Crystal; Symmetry; Case; Theory; Remark; Result
Ca3Rh2As3; Cmcm; -; DFT (r2SCAN); -; "V_zz(Rh) 6.32 ×10²¹ V/m²; EFG asymmetry parameter η at the Rh site 0.02"
C10H8Br4Cu2S8; P21/c, monoclinic; -; r2SCAN+rVV10; -; "C–H nearest-neighbor distance 1.09 Å; closest C–C contact distance 1.38 Å; C–S nearest-neighbor distance 1.71 Å; Cu–S nearest-neighbor distance 2.29 Å; Cu–Br nearest-neighbor distance 2.37 Å"
Sn2Si2O7; P-1, triclinic; -; r2SCAN+rVV10; -; K_0 105 GPa
RbCuPtCl6; P312, trigonal; -; r2SCAN+rVV10 shifted to the HSE06 gap; -; "refractive index n (λ → ∞) 2.15; electronic dielectric constant 4.63; index of refraction n for 589 nm light 1.98; long-wavelength birefringence 0.378; Δn(589 nm) 0.137; direct optical absorption onset E_onset at 1 μm⁻¹ 1.48 eV"
Co3Sn2; R-3m, rhombohedral; -; DFT (r2SCAN); -; K_0 112 GPa
CdPdCl4; P21/c, monoclinic; -; r2SCAN+rVV10 shifted to the HSE06 gap; -; "calculated energy difference ΔE (absorption onset minus band gap) 0.26 eV; direct optical absorption onset E_onset at 10 μm⁻¹ 2.78 eV; linear absorption coefficient (direct transitions, 589 nm) 0.00 per μm; η_max of an ideal 0.5 μm thick solar cell (direct transitions only) 7.6 %"
InAl2P3; Cc, monoclinic; point defect Al(i); hybrid DFT (HSE06); further charges may be stable; "triple donor level (3+/2+) above E_v 1.18 eV; triple donor level (3+/2+) below E_c 1.14 eV; double donor level (2+/+) above E_v 1.55 eV; double donor level (2+/+) below E_c 0.77 eV; donor level (+/0) above E_v 2.28 eV; donor level (+/0) below E_c 0.04 eV"
Gd3CuO6; P-1; (1-10) surface; r2SCAN+U; -; surface ionization potential (IP) 5.90 eV
Mg3MnPd4; P4/mmm, tetragonal; -; DFT (r2SCAN); -; formation energy from the elements -0.66 eV per atom
gamma′-Ni3Al; Pm-3m; -; DFT (r2SCAN); -; average energy of a set of vacancies 1.90 eV
SrFeTa2N4; Cmcm, orthorhombic; -; DFT (r2SCAN); -; V/N 11.7 Å³ per atom
PuBr3-type neodymium tribromide; -; -; hybrid DFT (HSE06); 4f levels left out; calculated direct band gap 3.86 eV
TiCuAl4; I4/mmm, tetragonal; -; hybrid DFT (HSE06); doubtful: it includes the strain energy of another functional's geometry; formation energy from the elements -0.02 eV per atom
Ti6MoRu; I4/mmm, tetragonal; -; DFT (r2SCAN); The state that began with all its spins parallel has lost its moments, and lies 39 meV per spin above this order in r2SCAN, which is far less than parallel spins do in the model. So its spins don't follow the model, and none of these values can be relied on; "antiferromagnetic ordering temperature 305 K; mean-field ordering temperature 438 K; Curie–Weiss temperature -328 K; energy span of the magnon dispersion 158 meV"
Mn3IrSi; P213; (111) surface; DFT (r2SCAN); -; surface energy γ 1.73 J/m2
La4MgSi3O13; P63; at 300 K; DFT (r2SCAN); -; "grain-interior phonon thermal conductivity parallel to a at 100 nm grain size 1.4 W m⁻¹ K⁻¹; lattice thermal conductivity κ_L of an individual 100 nm crystallite along the b axis 1.4 W m⁻¹ K⁻¹; lattice contribution to the thermal conductivity along c within one grain of size 100 nm 1.5 W m⁻¹ K⁻¹"